Simulation summary

When La4NS3 in I4/mmm is calculated with r²SCAN, the visible transmittance T_vis at a film thickness of 10 nm is 84 %, the width of the hyperbolic region is 0.00 eV and the mean interband ε″ (800–2500 nm) is 3.0.